| compound | space group | functional | result |
|---|---|---|---|
| orthorhombic HgBeSe2 | Pna21 | r²SCAN | r.m.s. amplitude of vibration of mercury parallel to the a axis at 298 K 0.148 Å; √⟨u_b²⟩ of Hg at 298 K 0.143 Å; rms vibrational amplitude of mercury in the c direction at 298 K 0.138 Å; r.m.s. amplitude of vibration of beryllium parallel to the a axis at 298 K 0.109 Å; √⟨u_b²⟩ of Be at 298 K 0.107 Å; rms vibrational amplitude of beryllium in the c direction at 298 K 0.107 Å |
| monoclinic Sr3Ge2P4 | P21/c | r2SCAN+rVV10 | r.m.s. amplitude of vibration of strontium parallel to the a axis at 298 K 0.097 Å; √⟨u_b²⟩ of Sr at 298 K 0.096 Å; rms vibrational amplitude of strontium in the c direction at 298 K 0.097 Å; r.m.s. amplitude of vibration of germanium parallel to the a axis at 298 K 0.086 Å; √⟨u_b²⟩ of Ge at 298 K 0.082 Å; rms vibrational amplitude of germanium in the c direction at 298 K 0.082 Å |
| tetragonal BaY2MnS5 | I4/mcm | r²SCAN | rms vibrational amplitude of sulfur in the c direction at 298 K 0.108 Å; rms thermal displacement of S atoms normal to the c axis at 298 K 0.107 Å |
| kesterite-type Cu2ZnGeTe4 | - | r2SCAN+rVV10 | rms vibrational amplitude of tellurium in the c direction at 298 K 0.103 Å; rms thermal displacement of Te atoms normal to the c axis at 298 K 0.103 Å |